Calculated properties

trigonal ordered Rb₀.₅K₂.₅P (space group P3m1); Hartree-Fock; Voigt–Reuss–Hill shear modulus 6.64 GPa; isotropic Young's modulus in the Voigt–Reuss–Hill (VRH) scheme 17.23 GPa; elastic stiffness c11 24.64 GPa; elastic stiffness c12 12.64 GPa; elastic stiffness c13 5.78 GPa
triclinic ordered HfTe₀.₂₅Se₀.₇₅ (space group P1); PET-MAD-S 1.6 (machine-learned potential); Voigt–Reuss–Hill shear modulus 56.05 GPa; isotropic Young's modulus in the Voigt–Reuss–Hill (VRH) scheme 145.3 GPa; ω_max(Γ) of the simulation cell 222.2 cm⁻¹; relative energy E_rel (reference: C2 ordering) -5.744 meV/atom; Poisson's ratio νH in the Hill approximation 0.297; polycrystalline longitudinal sound velocity 4.204 km/s
orthorhombic In₅Bi₃S₃ (space group Pmm2); PET-OMAD-S (machine-learned potential); Voigt–Reuss–Hill shear modulus 9.87 GPa; isotropic Young's modulus in the Voigt–Reuss–Hill (VRH) scheme 26.00 GPa; Poisson's ratio νH in the Hill approximation 0.316; polycrystalline longitudinal sound velocity 2.550 km/s; speed of sound (shear waves, polycrystal) 1.322 km/s; Debye temperature from elastic wave velocities 135.1 K
LaLuN2 (space group P4/mmm); DFT-PBEsol; Voigt–Reuss–Hill shear modulus 95.21 GPa; isotropic Young's modulus in the Voigt–Reuss–Hill (VRH) scheme 235.2 GPa; elastic stiffness c11 265.4 GPa; elastic stiffness c12 86.27 GPa; elastic stiffness c13 84.92 GPa; elastic stiffness c33 290.2 GPa